DFT results

* trigonal TiMoN (space group P3m1): PET-OMat-S (machine-learned potential) volume 12.3 Å³ per atom